At the HSE06 with spin–orbit coupling level, hole carriers in orthorhombic Ag3(PF6)F2 [C222] (remark: The holes are so heavy that they may hop rather than move in bands, which the calculation assumes) shows a Seebeck coefficient (1e+18 cm⁻³ doping, 300 K) of 773 μV K⁻¹, a Seebeck coefficient (1e+19 cm⁻³ doping, 300 K) of 574 μV K⁻¹, a Seebeck coefficient (1e+20 cm⁻³ doping, 300 K) of 376 μV K⁻¹ and a Seebeck coefficient (1e+21 cm⁻³ doping, 300 K) of 183 μV K⁻¹.